{"compound": "Ti2CSe", "space_group": "P63/mmc", "method": "PBEsol", "square-wire resistivity ρ (w = 8 nm, T = 300 K) [micro-ohm cm]": 47.1}
{"compound": "HfH", "space_group": "P42/mmc", "method": "PBEsol", "square-wire resistivity ρ (w = 8 nm, T = 300 K) [micro-ohm cm]": 21.0}
{"compound": "Ni3Sb", "space_group": "I4/mmm", "method": "PBEsol", "square-wire resistivity ρ (w = 8 nm, T = 300 K) [micro-ohm cm]": 19.4}
{"compound": "Th3Ti2N6", "space_group": "I4/mmm", "method": "PBEsol", "square-wire resistivity ρ (w = 8 nm, T = 300 K) [micro-ohm cm]": 68.0}
{"compound": "CsTi2Bi2N", "space_group": "P4/mmm", "method": "PBEsol", "square-wire resistivity ρ (w = 8 nm, T = 300 K) [micro-ohm cm]": 140.0}
{"compound": "epsilon-zirconium dihydride", "space_group": "I4/mmm", "method": "PBEsol", "square-wire resistivity ρ (w = 8 nm, T = 300 K) [micro-ohm cm]": 33.1}
{"compound": "LuCdIn2", "space_group": "P4/mmm", "method": "PBEsol", "square-wire resistivity ρ (w = 8 nm, T = 300 K) [micro-ohm cm]": 24.4}
{"compound": "LiAgB2", "space_group": "R3m", "method": "PBEsol", "square-wire resistivity ρ (w = 8 nm, T = 300 K) [micro-ohm cm]": 28.7}
{"compound": "WNiP2", "space_group": "P63/mmc", "method": "PBEsol", "square-wire resistivity ρ (w = 8 nm, T = 300 K) [micro-ohm cm]": 38.6}
{"compound": "Pd3Tl2S2", "space_group": "R-3m", "method": "PBEsol", "square-wire resistivity ρ (w = 8 nm, T = 300 K) [micro-ohm cm]": 85.8}
{"compound": "Zr4C3O", "space_group": "Pm-3m", "method": "PBEsol", "square-wire resistivity ρ (w = 8 nm, T = 300 K) [micro-ohm cm]": 32.6}
{"compound": "CaIr2Ge2", "space_group": "I4/mmm", "method": "PBEsol", "square-wire resistivity ρ (w = 8 nm, T = 300 K) [micro-ohm cm]": 25.1}
{"compound": "NiAs-type TiAs", "space_group": "P63/mmc", "method": "PBEsol", "square-wire resistivity ρ (w = 8 nm, T = 300 K) [micro-ohm cm]": 31.6}
{"compound": "Mg5In", "space_group": "P-3m1", "method": "PBEsol", "square-wire resistivity ρ (w = 8 nm, T = 300 K) [micro-ohm cm]": 14.4}
{"compound": "LiGa2Al2", "space_group": "I4/mmm", "method": "PBEsol", "square-wire resistivity ρ (w = 8 nm, T = 300 K) [micro-ohm cm]": 22.1}
{"compound": "BaAu", "space_group": "Pnma", "method": "PBEsol", "square-wire resistivity ρ (w = 8 nm, T = 300 K) [micro-ohm cm]": 55.0}
{"compound": "Ti2SnC", "space_group": "P-6m2", "method": "PBEsol", "square-wire resistivity ρ (w = 8 nm, T = 300 K) [micro-ohm cm]": 20.2}
{"compound": "CsTi2As2H", "space_group": "P4/mmm", "method": "PBEsol", "square-wire resistivity ρ (w = 8 nm, T = 300 K) [micro-ohm cm]": 49.4}
{"compound": "Ir2BeGa", "space_group": "Fm-3m", "method": "PBEsol", "square-wire resistivity ρ (w = 8 nm, T = 300 K) [micro-ohm cm]": 12.2}
{"compound": "YCuSi", "space_group": "P-6m2", "method": "PBEsol", "square-wire resistivity ρ (w = 8 nm, T = 300 K) [micro-ohm cm]": 27.1}
{"compound": "TiMo3", "space_group": "Fm-3m", "method": "PBEsol", "square-wire resistivity ρ (w = 8 nm, T = 300 K) [micro-ohm cm]": 16.5, "ρ_ph(300 K) × density [μΩ cm g/cm³]": 64.2}
{"compound": "CaRu2P2", "space_group": "I4/mmm", "method": "PBEsol", "square-wire resistivity ρ (w = 8 nm, T = 300 K) [micro-ohm cm]": 28.1}
{"compound": "Li2MgZn", "space_group": "F-43m", "method": "PBEsol", "square-wire resistivity ρ (w = 8 nm, T = 300 K) [micro-ohm cm]": 20.0, "ρ_ph(300 K) × density [μΩ cm g/cm³]": 22.9}
{"compound": "Y2Ni2Sn", "space_group": "Immm", "method": "PBEsol", "square-wire resistivity ρ (w = 8 nm, T = 300 K) [micro-ohm cm]": 41.2}